Computed values

With r2SCAN+rVV10, we obtain for Ba2CuO2Br [R-3m] (remark: without LO-TO splitting) a top zone-centre optical mode of 649 cm⁻¹.
With r2SCAN+U, we obtain for MnAs2O7 [#4] a total magnetic moment per atom of 0.00 Bohr magnetons per atom.
Calculations on AuCu2Tl2Br6 [#2] with r2SCAN+rVV10 yield a CBM effective mass of 3.00 m_0.
With r2SCAN+rVV10 with HSE06 band edges, we obtain for Ta(110)/Sr-terminated SrHfO3(010) (orthorhombic perovskite type) a Schottky barrier to the conduction band of 1.23 eV.